| formula | symmetry | functional | net magnetization [Bohr magnetons per atom] |
|---|---|---|---|
| MnSO4 | Cmcm | r²SCAN+U | 0.0 |